Computed values

* Ga₂ZnNi₅ (Cmmm, no. 65): DFT-r2SCAN hull distance 0.0 meV per atom, cohesive energy 4.12 eV/atom, Fermi-level density of states 0.27 per eV per atom, unrenormalised electronic heat capacity coefficient 5.12 mJ/(mol K²), D_calc 9.09 g/cm³
* ordered Ba₀.₇₅Sr₀.₂₅Si₂ (R32, no. 155): DFT-r2SCAN linear CTE α_avg (300 K) 11.36 10⁻⁶/K, Grüneisen parameter at 300 K 1.318, constant-pressure heat capacity at 300 K 69.30 J/(mol K), third-law entropy at 298.15 K 94.50 J/(mol K)
* NiYS₃ (Pnma, no. 62), -2% biaxial strain in the (001) plane: PBEsol+DMFT Sommerfeld coefficient 6.210 mJ/(mol K²)
* Au₂RhLa (P4/mmm, no. 123): DFT-r2SCAN hull distance 119 meV per atom, cohesive energy 4.64 eV/atom, Fermi-level density of states 0.24 per eV per atom, unrenormalised electronic heat capacity coefficient 2.24 mJ/(mol K²), D_calc 13.31 g/cm³, E_form (SOC) -0.593 eV/atom
* TlFr₂F₄ (I4/mmm, no. 139): DFT-r2SCAN hull distance 64 meV per atom, Fermi-level density of states 0.16 per eV per atom, unrenormalised electronic heat capacity coefficient 2.73 mJ/(mol K²), D_calc 7.11 g/cm³, E_form (SOC) -2.434 eV/atom
* V₄Ni₃CuTe₈ (Pm, no. 6), double counting: fixed, bands: pbesol, kelvin: 600: PBEsol+DMFT at 600 K with a fixed double counting magnetic-ion share of the DMFT DOS at the gap edge where that share is smaller (0 if gapless or if a wide band sets the gap) 0.00 %, electronic heat capacity coefficient by DMFT 59 mJ/(mol K²)
* Al₆CuFe₅ (Cmmm, no. 65): DFT-r2SCAN hull distance 21 meV per atom, cohesive energy 4.29 eV/atom, Fermi-level density of states 0.28 per eV per atom, unrenormalised electronic heat capacity coefficient 7.8 mJ/(mol K²), D_calc 5.48 g/cm³
* CuRh₅Y₆ (Cmmm, no. 65): PBEsol+DMFT Sommerfeld coefficient 17.45 mJ/(mol K²)